Computed values

- Ba2Ag2S2Se (C2/m): GGA-PBEsol cell volume (Z = 2) 381.3 Å³
- tetragonal MoNbCN (P4/mmm): SevenNet-l3i5 (machine-learned potential) volume of the unit cell 43.14 Å³, number of atoms in the cell 4
- monoclinic KSeO2F (P21/m): r²SCAN unit cell volume 183.4 Å³, number of formula units Z 2
- rhombohedral CuSb2Te (R-3m): r²SCAN+D4 unit-cell volume (hexagonal axes) 671.5 Å³, number of atoms in the cell 24
- rhombohedral InGa2AlP4 (R3m): GFN1-xTB (tight binding) unit cell volume (hexagonal axes) 550.3 Å³, number of atoms in the cell 24
- ZrGeO4 (I41/a): r²SCAN cell volume 251.5 Å³, number of formula units Z 4
- tetragonal Pt2Si (I4/mmm): GGA-PBEsol volume of the unit cell 91.79 Å³, number of atoms in the cell 6, volume per atom 15.30 Å³
- Ca2P2Se6 (P21/c): r²SCAN+rVV10 cell volume V 494.4 Å³, number of formula units Z 2, volume per atom 24.72 Å³
- InAl2As3 (P3m1): MACE-MPA-0 (machine-learned potential) volume of the unit cell 151.2 Å³, number of atoms in the cell 6
- V5Mo4 (P-3m1): HISS unit cell volume 124.8 Å³, number of atoms in the cell 9
- trigonal HfPtS4 (P-3m1): PET-OMAD-S+D3(BJ) (machine-learned potential) volume of the conventional unit cell 109.9 Å³, number of formula units Z 1, volume per atom 18.32 Å³
- tetragonal Rb3NbO4 (I-42m): GGA-PBEsol unit-cell volume 381.7 Å³, number of atoms in the cell 16
- hexagonal MoIr (P-6m2): PW91 unit cell volume (Z = 1) 30.20 Å³
- tetragonal MoNi2Cu (P4/mmm): r²SCAN cell volume 47.69 Å³, number of atoms in the cell 4
- tetragonal TiMoAl2 (P4/mmm): r²SCAN volume of the unit cell 61.52 Å³, number of formula units Z 1, volume per atom 15.38 Å³
- rhombohedral KN3 (R-3m): GGA-PBEsol unit cell volume (hexagonal axes) 240.1 Å³, number of formula units Z 3
- monoclinic Pd5Te4 (P2/c): r²SCAN+rVV10 unit cell volume (18 atoms) 401.4 Å³
- InSb3P2As2 (Cm): PET-OMAD-S (machine-learned potential) unit cell volume 426.3 Å³, number of atoms in the cell 16, volume per atom 26.64 Å³
- Li2CuO2 (C2/m): DFT-LDA volume of the conventional unit cell (Z = 4) 185.0 Å³
- cubic TiNiZn3 (Pm-3m): r²SCAN unit cell volume (Z = 3) 204.9 Å³
- rhombohedral Li2AsBiO6 (R3): GGA-PBEsol volume of the conventional unit cell (hexagonal axes, Z = 3) 329.9 Å³
- gamma-Nb4N3: PET-MAD-S 1.6 (machine-learned potential) cell volume 167.4 Å³, number of atoms in the cell 14
- Hf3Br2Cl4 (P3m1): HSE06+D3 unit-cell volume 201.6 Å³, number of atoms in the cell 9
- PtWSe4 (P-3m1): r²SCAN+rVV10 unit-cell volume (Z = 1) 145.4 Å³